Calculated properties

compound	space group	method	result
Mg2PdGa2	C2/m	r2SCAN	mean Bader basin volume (Mg) 6.9 Å³; mean Bader basin volume (Pd) 27.2 Å³; mean Bader basin volume (Ga) 25.1 Å³
strontium aluminum hafnium oxide (Sr$_{3}$Al$_{2}$HfO$_{9}$)	P$\bar{3}$m1, No. 164	r2SCAN	mean Bader basin volume (Sr) 15.5 Å³; mean Bader basin volume (Al) 3.1 Å³; mean Bader basin volume (Hf) 9.4 Å³; mean Bader basin volume (O) 13.0 Å³
sodium aluminum silicide (NaAlSi)	P4/nmm, No. 129	r2SCAN	mean Bader basin volume (Na) 10.3 Å³; mean Bader basin volume (Al) 8.4 Å³; mean Bader basin volume (Si) 43.1 Å³
Mo3Rh3Pd2	Immm	r2SCAN	mean Bader basin volume (Mo) 13.3 Å³; mean Bader basin volume (Rh) 15.3 Å³; mean Bader basin volume (Pd) 15.3 Å³
intermetallic Sc$_{6}$Ru$_{5}$Ga	Immm, No. 71	r2SCAN	mean Bader basin volume (Sc) 10.2 Å³; mean Bader basin volume (Ru) 23.3 Å³; mean Bader basin volume (Ga) 21.4 Å³
calcium nickel platinum germanide (Ca$_{2}$NiPt$_{4}$Ge$_{3}$)	P$\bar{4}$m2, No. 115	r2SCAN	mean Bader basin volume (Ca) 13.1 Å³; mean Bader basin volume (Ni) 13.3 Å³; mean Bader basin volume (Pt) 23.2 Å³; mean Bader basin volume (Ge) 15.9 Å³
sodium strontium technetium oxide (Na$_{3}$Sr$_{2}$TcO$_{6}$)	C2/m, No. 12	r2SCAN	mean Bader basin volume (Na) 8.8 Å³; mean Bader basin volume (Sr) 16.5 Å³; mean Bader basin volume (Tc) 10.2 Å³; mean Bader basin volume (O) 16.3 Å³
intermetallic Sc$_{3}$NiPd$_{2}$	P4/mmm, No. 123	r2SCAN	mean Bader basin volume (Sc) 10.9 Å³; mean Bader basin volume (Ni) 21.3 Å³; mean Bader basin volume (Pd) 24.4 Å³
F8 O1 W2	P1, No. 1	r2SCAN+U+rVV10	mean Bader basin volume (W) 9.7 Å³; mean Bader basin volume (O) 13.8 Å³; mean Bader basin volume (F) 14.0 Å³
copper magnesium rhodium fluoride (CuMgRhF$_{6}$)	P4$_{2}$nm, No. 102	r2SCAN	mean Bader basin volume (Cu) 10.5 Å³; mean Bader basin volume (Mg) 4.7 Å³; mean Bader basin volume (Rh) 12.8 Å³; mean Bader basin volume (F) 13.1 Å³
Ba2ScZrS6	P21/c	r2SCAN+rVV10	mean Bader basin volume (Ba) 26.8 Å³; mean Bader basin volume (Sc) 9.7 Å³; mean Bader basin volume (Zr) 12.0 Å³; mean Bader basin volume (S) 28.8 Å³
lanthanum magnesium molybdenum oxide (La$_{4}$MgMo$_{2}$O$_{12}$)	P$\bar{1}$, No. 2	r2SCAN+U	mean Bader basin volume (La) 18.0 Å³; mean Bader basin volume (Mg) 4.7 Å³; mean Bader basin volume (Mo) 9.1 Å³; mean Bader basin volume (O) 13.7 Å³
ordered Ba$_{0.75}$Sr$_{1.25}$CuCoO$_{6}$	Cm, No. 8	r2SCAN+U	mean Bader basin volume (Ba) 19.9 Å³; mean Bader basin volume (Sr) 15.1 Å³; mean Bader basin volume (Cu) 7.3 Å³; mean Bader basin volume (Co) 7.0 Å³; mean Bader basin volume (O) 11.6 Å³
C$_{7}$H$_{5}$Cl$_{2}$O$_{2}$Re	P2$_{1}$/m, No. 11	r2SCAN+rVV10	mean Bader basin volume (Re) 13.5 Å³; mean Bader basin volume (H) 5.7 Å³; mean Bader basin volume (C) 10.0 Å³; mean Bader basin volume (O) 19.3 Å³; mean Bader basin volume (Cl) 30.2 Å³
C$_{10}$H$_{14}$Cl$_{2}$N$_{2}$O$_{2}$Pd	P$\bar{1}$, No. 2	r2SCAN+rVV10	mean Bader basin volume (N) 10.7 Å³; mean Bader basin volume (H) 6.1 Å³; mean Bader basin volume (Pd) 17.9 Å³; mean Bader basin volume (C) 9.7 Å³; mean Bader basin volume (O) 13.5 Å³; mean Bader basin volume (Cl) 31.2 Å³
YbPdAs	P-62m	r2SCAN	mean Bader basin volume (Yb) 15.2 Å³; mean Bader basin volume (Pd) 19.9 Å³; mean Bader basin volume (As) 22.0 Å³